Calculated properties

With DFT (r2SCAN), we obtain for Pt₆NiCo₅ (Immm, No. 71) a net moment per formula unit of 13.61 μB.

Calculations on W₂EuLiO₈ (P2/c, No. 13) with DFT (r2SCAN) yield a net moment per formula unit of 6.0 μB.

Calculations on CoAu₅ (Cmmm, No. 65) with DFT (LDA) (remark: another spin order may be lower) yield a net moment per formula unit of 1.64 μB.

Calculations on NiCo₄Ru (Amm2, No. 38) with vdW-DF (remark: another spin order may be lower) yield a net moment per formula unit of 6.13 μB.